Simulation summary

Compound & Space group & Case & Theory & Remark & Result \\
\hline
Pd2Zn3Al & C2/c & - & DFT (r2SCAN) & - & elastic constant C44 68.5 GPa; elastic constant C55 5.1 GPa; elastic constant C66 69.8 GPa; elastic constant C15 -1.7 GPa; elastic constant C25 -1.6 GPa; elastic constant C35 4.3 GPa \\
Y2Pt4In3Sn & P-4m2 & - & DFT (r2SCAN) & metallic, and in good metals electrons carry most of the heat & Pugh's ratio B/G 4.26; longitudinal elastic wave velocity (vl) 3.76 km/s; shear wave velocity 1.59 km/s; Debye-averaged speed of sound 1.80 km/s; Debye temperature θD 193 K; minimum phonon thermal conductivity 0.50 W/m-K \\
VTeS & No. 12 & - & r2SCAN+rVV10 & - & principal component of the electric field gradient at the vanadium site 3.25 ×10²¹ V/m²; EFG asymmetry parameter η at the V site 0.81; absolute value of the nuclear quadrupole coupling constant of vanadium 4.09 MHz; frequency of the uppermost V NQR line 0.815 MHz; principal component of the electric field gradient at the tellurium site 36.7 ×10²¹ V/m²; EFG asymmetry parameter η at the Te site 0.15 \\
CdS & No. 59 & T = 300 K & r2SCAN+rVV10 & - & median group speed of heat-carrying modes in the direction of poorest heat conduction 1.1 km/s; τ_median of heat carriers along the axis of smallest κ 26 ps \\
Sc4V2Al3C3 & C2/c & - & DFT (r2SCAN) & - & scandium 3d density of states at the Fermi energy per eV per scandium atom 0.58; vanadium 3d density of states at the Fermi energy per eV per vanadium atom 0.93; aluminum 3p density of states at the Fermi energy per eV per aluminum atom 0.33; carbon 2p density of states at the Fermi energy per eV per carbon atom 0.10 \\
ordered SrMg₂Ge₁.₅Si₀.₅ & No. 115 & - & DFT (r2SCAN) & - & bare conduction-electron plasma energy Ep 4.44 eV; lowest of the three principal unscreened plasma energies 0.70 eV; energy of the lowest-lying plasmon 1.68 eV; transparency window width above the plasmon energy 0.00 eV; solar absorptance at zero transmittance 49 %; visible light transmission (VLT) through a 10 nm film 31 % \\
Rb₂AuCl & No. 63 & +2.4% uniaxial deformation along [010] & DFT (r2SCAN) & - & volume 37.2 Å3/atom \\
TaCo5 & Cmmm & - & DFT (r2SCAN) & - & volume-normalized absorption cross section of a small nanosphere in water (400–700 nm) 8.3 μm²/μm³; volume-normalized absorption cross section of a small nanosphere in water (700–1350 nm) 3.3 μm²/μm³ \\
SiH₄Te & No. 38 & - & r2SCAN+rVV10 & - & distance between nearest hydrogen atoms 0.75 Å; distance between the nearest silicon and hydrogen atoms 1.48 Å; distance between the nearest silicon and tellurium atoms 2.51 Å \\
Si2ON2 & Cmc21 & interstitial Ta & hybrid DFT (HSE06) & - & charge-state transition level (4+/3+) referenced to the VBM 0.09 eV; charge-state transition level (4+/3+) under the CBM 6.50 eV; charge-state transition level (3+/2+) referenced to the VBM 1.95 eV; charge-state transition level (3+/2+) under the CBM 4.63 eV \\
SiTe & No. 36 & - & r2SCAN+D4 & - & K0 26 GPa \\
C14 TaFe₂ & - & - & DFT (r2SCAN) & - & average net Bader charge per Ta atom 0.82 e; average net Bader charge per Fe atom -0.41 e \\
SrCa₅O₆ & No. 12 & T = 600 K & DFT (r2SCAN) & - & κph 4.4 W/m-K; phonon thermal conductivity of the isotopically pure crystal 4.4 W/m-K; lattice contribution to the thermal conductivity with 100 nm grains 3.3 W/m-K; lattice thermal diffusivity (D_lat) 1.6 mm²/s; CV 2.77 MJ/(m³ K); heat-capacity-weighted anharmonic phonon linewidth as a percentage of frequency 4.9 \\
Ca₃Ag₃AsP₂ & No. 189 & - & DFT (r2SCAN) & metallic, and in good metals electrons carry most of the heat & Pugh's ratio B/G 1.63; longitudinal elastic wave velocity (vl) 4.96 km/s; shear wave velocity 2.89 km/s; Debye-averaged speed of sound 3.20 km/s; Debye temperature θD 349 K; minimum phonon thermal conductivity 0.80 W/m-K \\
KMo₃Te₃(101̄0) & No. 176 & - & r2SCAN+rVV10 & - & workfunction 3.20 eV \\
Rh₂Si & No. 62 & - & DFT (r2SCAN) & - & (ρλ)_max (worst transport axis) 16.1 ×10⁻¹⁶ Ω m² \\
Na₅InO₄ & No. 59 & - & hybrid DFT (HSE06) & - & calculated smallest valence-to-conduction band separation at the same k-point 3.31 eV; calculated electronic band gap Eg with SOC included 3.31 eV \\
Sr₂UCu₂S₅ & No. 12 & +3% uniaxial deformation along [001] & DFT (r2SCAN) & - & calculated electronic band gap 0.00 eV \\
InSbS₃ & No. 62 & Te(Sb) center & r2SCAN+rVV10 with HSE06 band edges & - & photoluminescence linewidth at room temperature for recombination of a valence-band hole with the defect in charge state 0 0.47 eV \\
ordered HfAuIn₀.₂₅Ga₀.₇₅ & No. 215 & at a pressure of 4 GPa & PET-OMAD-S (machine-learned potential) & - & lowest Γ-point phonon frequency excluding acoustic modes (imaginary reported as negative) 81.38 cm^-1 \\
Ag₂GeS₃(010) & No. 36 & - & DFT (r2SCAN) & - & E_surf 0.28 J m-2 \\
HfZrTi4N6 & P3m1 & - & DFT (r2SCAN) & - & a-axis lattice constant 3.079 Å; cell parameter along the c axis 15.04 Å \\
AuScO & P4/nmm & - & r2SCAN+rVV10 & - & calculated electronic band gap 0.00 eV \\
CsPb₂F₅ & No. 139 & O(F) center (4-fold site), 1 in every 20 substituted & r2SCAN+rVV10 & doubtful: the moment doesn't fit the electron count, so bands are partly filled on this k-mesh & calculated maximum gap around the Fermi energy 2.552 eV; calculated highest occupied to lowest unoccupied eigenvalue gap 0.000 eV \\